Calculated properties

We ran r2SCAN+rVV10 on a film of monoclinic MoO₂ (010) on GaP (110) (remark: this method failed a lab check: work of separation) and found that its work of separation is 0.94 J/m².

When a film of HfSe₂ (0001) on Ag₂ZnSiS₄ (010) is calculated with r2SCAN+rVV10, the work of separation is 0.30 J/m², the shortest distance across the interface is 2.98 Å and the interfacial dipole is -0.40 eV.

We ran r2SCAN+rVV10 on I4/mcm W5Si3(101) on P63/mmc Mo2GaC(0001) and found that its work of separation is 4.94 J/m², its shortest distance across the interface is 2.46 Å and its contact potential difference (CPD) is 0.06 eV.

When a film of Ag (100) on Ni₃S₂ (101̄1) is calculated with r2SCAN+rVV10, the work of separation is 1.54 J/m², the shortest distance across the interface is 2.57 Å and the contact potential difference (CPD) is -0.38 eV.

We ran r2SCAN+rVV10 on a film of LiB₃O₅ (100) on CuGaS₂ (110) and found that its work of separation is 0.589 J/m², its shortest distance across the interface is 1.90 Å and its interfacial dipole is -1.37 eV.

When a film of Pt (111) on CdSnP₂ (110) is calculated with r2SCAN+rVV10 (remark: this method failed a lab check: work of separation), the work of separation is 2.69 J/m².

We ran r2SCAN+rVV10 on a film of AlInAs₂ (001) [zincblende (100)] on SmSF (001) and found that its work of separation is 0.327 J/m², its shortest distance across the interface is 2.80 Å and its interfacial dipole is 0.0678 eV.

When a film of ZrH₂ (112) on YPo (100) is calculated with r2SCAN+rVV10, the work of separation is 0.944 J/m², the shortest distance across the interface is 2.28 Å and the contact potential difference (CPD) is -0.143 eV.

When Cu₃Au (111)/Al₂O₃ (100) (β-gallia type) is calculated with r2SCAN+rVV10 (remark: this method failed a lab check: a work of adhesion's change between two substrates), the work of separation is 0.58 J/m², the work of adhesion (limited to the metal's work of cohesion) is 0.58 J/m² and the contact angle is 130 deg.